Calculated properties

Within DFT (PBEsol), a neutral native P interstitial in RbVP2S7 in C2 (33-atom supercell, referenced to the pure elements) is found to have a formation enthalpy of 0.69 eV.

A neutral Cu-on-Al antisite (12-fold site) in Ir-Cu-Al compound IrCu2Al4 in Cmmm (28-atom supercell, referenced to the pure elements) was studied in hybrid DFT (HSE06) (remark: doubtful: it includes the strain energy of another functional's geometry), where its formation enthalpy equals 0.83 eV.

Within hybrid DFT (HSE06), a neutral Sr vacancy (site 1 of 2) in KSr2InBr6 (potassium strontium indium bromide) in R3 (30-atom supercell, referenced to the pure elements) (remark: doubtful: it includes the strain energy of another functional's geometry) is found to have a formation enthalpy of 4.75 eV.

Within r2SCAN+rVV10, a neutral Cl vacancy in double perovskite Cs2AgAuCl6 in I4/mmm (Wyckoff site 8h, x = 0.27, y = 0.27, z = 0, chlorine-rich growth) is found to have a formation enthalpy of 1.92 eV.

Within DFT (PBEsol), a neutral Mg vacancy (next to 3 Hf, 3 Mg and 8 Pt) in Mg-Hf-Pt compound Mg2HfPt3 in P-3m1 (36-atom supercell, referenced to the pure elements) is found to have a formation enthalpy of 2.52 eV.

Within r2SCAN+D3(BJ)+SOC, a neutral Ag-on-Zn antisite (14-fold site) in Rh-Ag-Zn compound Rh2AgZn3 in Cmmm (24-atom supercell, referenced to the pure elements) is found to have a formation enthalpy of 1.35 eV.

A neutral Mg vacancy (site 1 of 3) in CaMg5P4 (calcium magnesium phosphide) in P-3m1 (40-atom supercell, referenced to the pure elements) was studied in DFT (LDA), where its formation enthalpy equals 3.48 eV.

A neutral Sb-on-Sc antisite (12-fold site) in Sc6WSb2 in P31m (27-atom cell, from the pure elements) was studied in AM05 (remark: doubtful: it includes the strain energy of another functional's geometry), where its formation enthalpy equals 0.52 eV.